When chalcopyrite cadmium silicon diphosphide (-1% equibiaxial strain in (100)) is calculated with LDA, the energy relative to the unstrained cell is 1.685 meV/atom and the mean in-plane stress, positive in tension is -1.248 GPa.

We ran r²SCAN on the (101) SrPtGe3 surface (I4mm) (top layer Sr, then Ge) and found that its work function is 2.0 eV.

When ordered In0.75Al0.25As0.75P0.25 (R3m) is calculated with r²SCAN, the lowest optical phonon at the zone centre (negative if imaginary) is 39.29 cm⁻¹, the mean lattice thermal conductivity at 300 K is 18.57 W/(m K), the lattice thermal conductivity across the c axis at 300 K is 21.41 W/(m K) and the mean lattice thermal conductivity at 300 K with a single isotope of each element is 18.60 W/(m K).

When C4H14Cl2N2OV (C2/c) is calculated with r2SCAN+rVV10, the quadrupole coupling size (V) is 8.66 MHz, the highest NQR line (V) is 1.81 MHz, the field gradient Vzz (O) is -1.68 ×10²¹ V/m², the field gradient's asymmetry (O) is 0.92, the quadrupole coupling size (O) is 1.04 MHz and the highest NQR line (O) is 0.279 MHz.

When hole-type charge carriers in TmP5 (thulium pentaphosphide) (P21/m) is calculated with r2SCAN + spin-orbit coupling (remark: The undoped crystal's own electrons and holes change the coefficient by 10 μV/K or more up to 10¹⁹ per cm³ at 600 K and up to 10²⁰ at 900 K, and the second set's often at heavier doping and lower temperature too. Those values, of which some even have their sign reversed, hang on the gap, and on giving electrons and holes the same relaxation time. r2SCAN usually makes a gap too narrow. In the DFT code and without spin-orbit coupling, HSE06 gives these bands a gap of 0.69 eV), the highest power factor over relaxation time (300 K) is 5.1 ×10¹⁰ W/(m K² s), the highest power factor over relaxation time (600 K) is 16 ×10¹⁰ W/(m K² s) and the highest power factor over relaxation time (900 K) is 26 ×10¹⁰ W/(m K² s).

We ran r2SCAN+U on Mn4Nb2O9 (Cc) and found that its electron density of states mass is 7.4 m_e, its effective density of conduction states at 300 K is 5.1e+20 per cm³, its distance to the next conduction band of its spin is 0.01 eV, its hole mass is 11 m_e, its hole density of states mass is 9.8 m_e and its effective density of valence states at 300 K is 7.8e+20 per cm³.

We ran HSE06 on Sr2MnMoO6 (P21/c) and found that its highest vibration at Γ, without the longitudinal shift, in HSE06 is 800 cm⁻¹, its strength of the strongest infrared line in HSE06 is 1465 km/mol per formula unit, its strength per volume of all the infrared lines in HSE06 is 97.27 km/mol per Å³, its share of the strongest infrared line in the strength of all, in HSE06 is 12 % and its frequency of the strongest infrared line in HSE06 is 570 cm⁻¹.

When Nb4V2Si5 (Ibam) is calculated with r²SCAN, the volume is 15 Å³ per atom.

We ran r²SCAN on dilute-limit P incorporation in ZrGe2 (zirconium digermanide) (Cmcm) (remark: it replaces Ge; with a chemical potential of -0.13 eV for the replaced atom) and found that its heat of solution from its element is -0.24 eV.

When PuF5 (plutonium(V) fluoride) (I4/m) is calculated with r2SCAN+rVV10, the sizes of spin moments (with spin-orbit coupling, Pu) is 2.47 μB.

When MgZr2Au6 (C2/m) is calculated with r²SCAN, the mean Bader charge (Mg) is 1.64 e, the mean Bader charge (Zr) is 1.83 e and the mean Bader charge (Au) is -0.88 e.

When Mg4Nb2O9 (P-3c1) is calculated with r2SCAN+rVV10, the lattice thermal conductivity along a at 300 K by the Boltzmann equation in r2SCAN is 8.05 W/(m K), the lattice thermal conductivity along b at 300 K by the Boltzmann equation in r2SCAN is 8.05 W/(m K), the lattice thermal conductivity along c at 300 K by the Boltzmann equation in r2SCAN is 8.47 W/(m K), the free path beyond which half of the heat is carried at 300 K by the Boltzmann equation in r2SCAN is 54.0 nm, the mean lattice thermal conductivity with one isotope of each element at 300 K by the Boltzmann equation in r2SCAN is 8.30 W/(m K) and the share of the heat-carrying phonons' scattering that is by four-phonon collisions at 300 K by the Boltzmann equation in r2SCAN is 4.3 %.

We ran r2SCAN+rVV10 on BaLaAuTe3 (Pnma) and found that its volume is 33 Å³ per atom.

We ran r2SCAN+rVV10 with HSE06 band edges on Ag vacancy in AgCuZnSnTe4 (I-4) and found that its transition level above valence band (0/-1) is 0.06 eV and its transition level below conduction band (0/-1) is 0.38 eV.

When C6H14N8O2 (C2/c) is calculated with r2SCAN+rVV10, the density is 1.48 g/cm³.

When LaAgSeTe (R-3m) is calculated with SevenNet-l3i5 (machine-learned potential), the volume is 30 Å³ per atom.